When the Rh-Pt-Zn compound Rh5Pt4Zn (Pmmm, no. 47) is calculated with r2SCAN, the real permittivity ε′ at 633 nm is -27 and the ε_2 at 633 nm is 26.
When the (10-11) surface of MgAgCl3 (R-3) (10.7 Å film) is calculated with r2SCAN+D3(BJ), the valence band maximum below the vacuum level is 7.3 eV.
When Sr2FeO4 (I4/mmm) (spins 90° spiral) is calculated with PBEsol (remark: doubtful), the energy referenced to the calculation started from parallel spins is 89.43 meV per Fe atom.
When PtZnSi (Pnma) is calculated with r2SCAN, the real permittivity ε′ at 633 nm is -4.6 and the ε_2 at 633 nm is 17.
When AlAsBiP (Cm, no. 8) is calculated with r2SCAN, the formation energy is -0.2 eV per atom.
When the Sr-Au compound Sr2Au (Fm-3m, no. 225) is calculated with WC (remark: doubtful: it includes the strain energy of another functional's geometry), the formation energy is -0.5 eV per atom.
We ran EAM (force field) on the Fe-Co-Pd compound FeCo4Pd (P3m1, no. 156) and found that its bulk modulus K is 168 GPa.
We ran r2SCAN+rVV10 on Na3NpSn2Se6 (C2/m) and found that its per-atom electron population of the occupied Se(4p) states is 4.7 and its occupied Se 4p band centre relative to E_F is -2.60 eV.